CuBa2O3 (space group Immm, orthorhombic) by HSE03 -> unit-cell volume (12 atoms) 204.1 Å³, volume per atom 17.01 Å³
Ga4CdP4Se (space group R3m, rhombohedral) by BEEF-vdW -> conventional cell volume (hexagonal axes, Z = 3) 676.1 Å³
Zn2GeSnN4 (space group Pc, monoclinic) by DFT-PBE -> unit cell volume (16 atoms) 204.9 Å³
In2Ca2O5 (space group Pnma, orthorhombic) by hybrid DFT (HSE06) -> unit cell volume 511.9 Å³, number of atoms in the cell 36, volume per atom 14.22 Å³
Na2AgI4 (space group Cm) by DFT (r2SCAN) -> unit cell volume 1016 Å³, number of atoms in the cell 28
MoSTe (space group F-43m, cubic) by DFT-PBE -> unit cell volume (Z = 16) 1099 Å³, volume per atom 22.90 Å³
InZnRu6V4 (space group I4/mmm, tetragonal) by PET-MAD-S 1.6 (machine-learned potential) -> unit-cell volume 337.9 Å³, number of atoms in the cell 24, volume per atom 14.08 Å³
Hf2ScKO6 (space group Pmm2, orthorhombic) by DFT-PBEsol -> unit cell volume 135.8 Å³, number of formula units Z 1, volume per atom 13.58 Å³
WC-type ZrS (space group P-6m2, hexagonal) by PET-MAD-S 1.6 (machine-learned potential) -> cell volume (Z = 1) 36.22 Å³, volume per atom 18.11 Å³
Hf3PdPt2ZnIn2 (space group Amm2) by DFT (r2SCAN) -> cell volume 330.7 Å³, number of formula units Z 2
Li4As2O7 (space group P-1, triclinic) by DFT (r2SCAN) -> unit-cell volume (Z = 2) 301.6 Å³
Al3Ga2P5 (space group C2, monoclinic) by hybrid DFT (HSE06) -> unit cell volume 408.4 Å³, number of formula units Z 2, volume per atom 20.42 Å³
NbTiF8 (space group Cmmm, orthorhombic) by hybrid DFT (HSE06) -> unit cell volume (20 atoms) 284.4 Å³
GaIn3P4 (space group I-43m, cubic) by DFT (LDA) -> unit-cell volume 301.6 Å³, number of formula units Z 2, volume per atom 18.85 Å³
RuCu7Bi7KO8Se8 (space group Pm, monoclinic) by DFT (r2SCAN) -> volume of the conventional unit cell 578.2 Å³, number of atoms in the cell 32, volume per atom 18.07 Å³
C18H10F2N2S4 (space group P-1, triclinic) by rVV10 -> cell volume (Z = 1) 402.1 Å³, volume per atom 11.17 Å³
Al3SmGe (space group I4mm, tetragonal) by DFT (r2SCAN) -> unit-cell volume 197.1 Å³, number of formula units Z 2
CoMoNbTi (space group Imm2, orthorhombic) by SOGGA11 -> volume of the unit cell 122.7 Å³, number of formula units Z 2, volume per atom 15.33 Å³
CuMn2O3 (space group I4/mmm) by SevenNet-0 (machine-learned potential) -> conventional cell volume 127.8 Å³, number of formula units Z 2
Sr3WCr2MnCu2 (space group P-3m1) by DFT (r2SCAN) -> volume of the unit cell 934.6 Å³, number of atoms in the cell 36
SnCu2CaSe4 (space group I-4, tetragonal) by DFT (r2SCAN) -> unit cell volume 414.6 Å³, number of formula units Z 2
MgCaC4 (space group Cmmm, orthorhombic) by SCAN -> cell volume (Z = 2) 180.6 Å³
B8S16 (space group P21/c, monoclinic) by r²SCAN+rVV10 -> cell volume V (48 atoms) 997.0 Å³
BeCd3S4 (space group I-42m, tetragonal) by DFT (r2SCAN) -> conventional cell volume 353.0 Å³, number of atoms in the cell 16
Lu6P3TeSe2 (space group C2/m, monoclinic) by PET-MAD-S 1.6 (machine-learned potential) -> volume of the conventional unit cell (Z = 2) 535.4 Å³
BaRa3F8 (space group Pm-3m) by DFT-PBEsol -> unit cell volume 248.0 Å³, number of atoms in the cell 12
SnIrBaO6 (space group P312, trigonal) by DFT (r2SCAN) (remark: not the ground state) -> cell volume V 142.2 Å³, number of atoms in the cell 9
Zn2Li10O7 (space group P-1, triclinic) by DFT (r2SCAN) -> unit cell volume 171.0 Å³, number of atoms in the cell 19
L10 PdAu (space group P4/mmm) by EAM (force field) -> unit cell volume (2 atoms) 31.66 Å³
Bi2Te3 (space group R-3m, rhombohedral) by PBE+D3(BJ) -> volume of the unit cell (hexagonal axes) 501.3 Å³, number of formula units Z 3
Ag2V3TiZr6 (space group Cmcm, orthorhombic) by DFT-PBEsol (remark: not the ground state) -> volume of the conventional unit cell 885.0 Å³, number of atoms in the cell 48, volume per atom 18.44 Å³
15R-ZnS (space group R3m, rhombohedral) by DFT (r2SCAN) -> unit cell volume (hexagonal axes, 30 atoms) 586.5 Å³